A random alloy of GaTe0.5S0.5 (P63/mmc) was studied in r2SCAN+rVV10, where its ΔH_mix equals 37.5 meV per atom, its regular-solution interaction parameter equals 0.300 eV per shared site, its ρ equals 4.71 g/cm^3 and its excess volume over the linear Vegard interpolation between end members equals 2.4 %.